DFT results

* Hf4AlSnC2 [P-6m2]: PBEsol+SOC ħω_ph at 50% of cumulative ρ(77 K) 16 meV
* cubic CaYRu4 [F-43m]: DFT (r2SCAN) average volume per atom 17.9 Å^3/atom
* GaVSe3 [Pnma]: hybrid DFT (HSE06) calculated Eg^dir 1.00 eV
* rhombohedral La3BiO6 [R-3], n-type carriers: HSE06+SOC (remark: The electrons are so heavy that they may hop rather than move in bands, which the calculation assumes) thermoelectric power at 900 K and a carrier density of 1e+18 cm⁻³ -759 μV K⁻¹, thermoelectric power at 900 K and a carrier density of 1e+19 cm⁻³ -560 μV K⁻¹, thermoelectric power at 900 K and a carrier density of 1e+20 cm⁻³ -361 μV K⁻¹, thermoelectric power at 900 K and a carrier density of 1e+21 cm⁻³ -151 μV K⁻¹
* cubic MnPd3 [Fm-3m]: DFT (r2SCAN) mean Bader effective charge QB of Mn 0.95 e, mean Bader effective charge QB of Pd -0.32 e
* Pd5AlSb [P4/mmm]: DFT (r2SCAN) density of states at the Fermi energy including spin-orbit interaction 0.15 per eV per atom
* cubic Cd4Te3Se [P-43m]: hybrid DFT (HSE06) calculated bandgap 1.44 eV
* Ni(001) on top of La2O3(0001): r2SCAN+rVV10 with HSE06 band edges barrier height ΦBn 1.77 eV
* KAgF3 [Pnma]: DFT (r2SCAN) vibrational free energy at 50 K 34 meV/atom, vibrational free energy at 100 K 30 meV/atom, vibrational free energy at 200 K 11 meV/atom, vibrational free energy at 298 K -19 meV/atom, vibrational free energy at 600 K -151 meV/atom, vibrational free energy at 1000 K -386 meV/atom
* CrAu2 [P63/mmc]: DFT (r2SCAN) (remark: not the ground state) magnetic moment 1.44 μB per atom
* Zr2PtGe [P21/m], (010) surface, 7.8 Å film: HISS calculated bandgap 0.00 eV
* rhombohedral NiSc7Br12 [R-3]: hybrid DFT (HSE06) calculated Eg^dir 1.09 eV
* Co2Si/Ge(111): r2SCAN with HSE06 band edges barrier height ΦBn 0.609 eV, barrier height ΦBp 0.0434 eV
* monoclinic Zn3Te2Se (0 1 0) [Cc], Zn2TeSe termination above Zn, from the bulk band edges: r2SCAN+rVV10 surface electron affinity χ 3.76 eV
* Pmmn Ag3Sn(001) on P213 RhSi(100): r2SCAN+rVV10 interfacial work of separation 1.86 J m-2, shortest film–substrate distance 2.59 Å, V_CPD -0.21 eV
* orthorhombic TaPtS5 [Cmcm]: r2SCAN+rVV10 bulk modulus B0 49 GPa
* orthorhombic Th2S5 [Pbcn]: DFT (r2SCAN) C11 161 GPa, C12 68.8 GPa, C13 71.6 GPa, C22 177 GPa, C23 74.1 GPa, C33 148 GPa
* monoclinic MnSn2(BO3)2 [C2/m]: r2SCAN+U+rVV10 magnetic moment 0.00 μB per atom
* tetragonal BaSiP2 (1 0 2) [I-42d]: DFT (r2SCAN) surface energy γ 0.72 J m-2
* monoclinic CoAgCu [C2/m], neutral copper-on-cobalt antisite, pure-element reservoirs, 36-atom supercell: SevenNet-l3i5 (machine-learned potential) formation energy -0.26 eV
* triclinic Ru3Al2Si3 [P-1], boron substitutional on silicon, 2i site at (0.27, 0.03, 0.52), under the growth conditions most favorable for the defect: r2SCAN with HSE06 band edges formation energy (EF = Eg/2) 0.34 eV
* defect chalcopyrite HgGa2S4 [I-4]: DFT (r2SCAN) calculated density 4.86 g cm⁻³, decomposition energy (negative if stable) -27 meV/atom, cohesive energy 3.22 eV atom⁻¹ [lab value: density 5 g/cm³ (defect chalcopyrite)]
* Co3NiPdPtCu4 [P4/mmm], double counting: fixed, bands: pbesol, kelvin: 600: PBEsol+DMFT at 600 K with a fixed double counting smaller of the magnetic-ion shares of the valence and conduction band edge states in DMFT, taken as 0 when no gap exists or a wide band sets it 0.00 %
* orthorhombic Ba3PtS2 [Immm]: r2SCAN+rVV10 square root of the per-axis mean-square displacement (MSD) of Ba at 298 K 0.105 Å, square root of the per-axis mean-square displacement (MSD) of Pt at 298 K 0.120 Å, square root of the per-axis mean-square displacement (MSD) of S at 298 K 0.108 Å